Calculated properties

* La2Y2Pb2C (space group I4/mmm): HSE06 bandgap calculated with spin–orbit coupling (SOC) 0.00 eV
* HgZnSe (25.7% Hg) (space group F-43m, #216), random alloy: HSE06 bandgap calculated with spin–orbit coupling (SOC) 1.49 eV, calculated bowing constant of the band gap 0.98 eV
* Cu-Au-Zn compound Cu2Au4Zn (space group I4/mmm, #139): r2SCAN bandgap calculated with spin–orbit coupling (SOC) 0.00 eV
* scandium tin telluride (ScSnTe) (space group P4/nmm, #129): HSE06 bandgap calculated with spin–orbit coupling (SOC) 0.00 eV
* sodium lithium neptunium oxide (NaLi2Np2O7) (space group I4/mmm, #139): r2SCAN bandgap calculated with spin–orbit coupling (SOC) 0.00 eV
* hafnium zinc nitride (Hf3ZnN) (space group C2/m, #12): r2SCAN bandgap calculated with spin–orbit coupling (SOC) 0.00 eV
* Cu-Au-Zn compound Cu2Au3Zn3 (space group P-62m, #189): r2SCAN bandgap calculated with spin–orbit coupling (SOC) 0.00 eV
* Nb-W compound NbW (space group Fd-3m, #227): r2SCAN bandgap calculated with spin–orbit coupling (SOC) 0.00 eV
* Ti-Ir-Pt compound Ti5IrPt4 (space group P4/mmm, #123): r2SCAN bandgap calculated with spin–orbit coupling (SOC) 0.00 eV
* La-Pt-Ga compound La2Pt12Ga7 (space group P-6, #174): r2SCAN bandgap calculated with spin–orbit coupling (SOC) 0.00 eV
* CrAu14Zn (space group Amm2): r2SCAN bandgap calculated with spin–orbit coupling (SOC) 0.00 eV
* La-Pt-Sn compound La5Pt2Sn (space group I4/mcm, #140): r2SCAN bandgap calculated with spin–orbit coupling (SOC) 0.00 eV
* Ca-Pt-Sn compound CaPt2Sn2 (space group P4/nmm, #129): r2SCAN bandgap calculated with spin–orbit coupling (SOC) 0.00 eV
* Sc6NiPt5 (space group Cmmm): r2SCAN bandgap calculated with spin–orbit coupling (SOC) 0.00 eV
* HfTi5In7 (space group Imm2): r2SCAN bandgap calculated with spin–orbit coupling (SOC) 0.00 eV
* barium gold selenide (BaAuSe3) (space group P2_1/m, #11): HSE06 bandgap calculated with spin–orbit coupling (SOC) 0.00 eV
* silver bismuth tungsten oxide (AgBiW2O8) (space group C2/m, #12), gap: HSE06, wavelength: 589, thickness: 500: HSE06 (with r2SCAN's spin-orbit coupling added) bandgap calculated with spin–orbit coupling (SOC) 3.42 eV, calculated difference between the minimum direct and fundamental band gaps including spin–orbit coupling 0.13 eV
* Hf0.37Zr0.63Se2 (space group P-3m1, #164), random alloy: HSE06 bandgap calculated with spin–orbit coupling (SOC) 0.86 eV, calculated minimum direct band gap over the sampled k-points 1.93 eV, calculated bowing constant of the band gap 0.08 eV
* ScGeTe4 (space group Cmc2_1, #36): r2SCAN+rVV10 bandgap calculated with spin–orbit coupling (SOC) 0.00 eV
* Sc-Pt-Zn compound ScPt2Zn (space group Pmmn, #59): r2SCAN bandgap calculated with spin–orbit coupling (SOC) 0.00 eV
* GaBi (space group P4/nmm): HSE06 bandgap calculated with spin–orbit coupling (SOC) 0.00 eV
* Cu2Cd0.667Zn0.333GeSe4 (space group I-42m, #121), random alloy: HSE06 bandgap calculated with spin–orbit coupling (SOC) 0.79 eV, calculated bowing constant of the band gap -0.04 eV
* SrIrGa2 (space group R-3m): r2SCAN bandgap calculated with spin–orbit coupling (SOC) 0.00 eV
* Ba-Ir-Ag-Au compound Ba6IrAg2Au (space group P2_1/c, #14): r2SCAN bandgap calculated with spin–orbit coupling (SOC) 0.00 eV